Calculated properties

- C5H3BrN2O2 (P1), at 4 GPa: r2SCAN+D3(BJ) conduction-band effective mass 1.71 mₑ
- Ag3NbO4 (Imm2): BLYP conduction-band effective mass 0.55 mₑ
- C5H12ClN3O2 (P21): r2SCAN+rVV10 conduction-band effective mass 7.50 mₑ
- K2RhO2F (P-3m1): DFT-r2SCAN conduction-band effective mass 6.90 mₑ
- Na2Ba4Tc2O11 (Amm2): DFT-r2SCAN conduction-band effective mass 3.30 mₑ
- ordered Ba0.5Sr0.5S6 (C2): DFT (LDA) conduction-band effective mass 0.82 mₑ
- NaAg2AuCl8 (P2/m): r2SCAN+rVV10 conduction-band effective mass 9.20 mₑ
- RbBiCl4 (C2/c): r2SCAN+rVV10 conduction-band effective mass 4.10 mₑ